First-principles data

Q: What does r²SCAN give for MgZr6In (Pm-3)?
A: The conventional cell volume is 180.7 Å³ and the number of formula units Z is 1.

Q: What does rev-vdW-DF2 give for HoSeCl (Pmmn)?
A: The unit cell volume (Z = 2) is 168.7 Å³.

Q: What does r²SCAN give for La8Co4Au (C2/m)?
A: The volume of the unit cell (Z = 2) is 760.5 Å³.

Q: What does SevenNet-0 (machine-learned potential) give for Li2MgBr4 (Cmmm)?
A: The unit cell volume (14 atoms) is 340.5 Å³.

Task: estimate the GGA-PBEsol result for CsIrSe2 (P63/mmc).
Answer: volume of the conventional unit cell (8 atoms) 196.3 Å³

Q: What does PET-MAD-S 1.6 (machine-learned potential) give for Sn2Pb9Si (P3m1)?
A: The cell volume V (12 atoms) is 461.4 Å³ and the volume per atom is 38.45 Å³.

Task: estimate the GGA-PBE result for ZrWB4 (P-6m2).
Answer: cell volume V 121.2 Å³ and number of formula units Z 2

Task: estimate the GGA-PBE result for Ba3SiO (Pm-3m).
Answer: cell volume (5 atoms) 157.4 Å³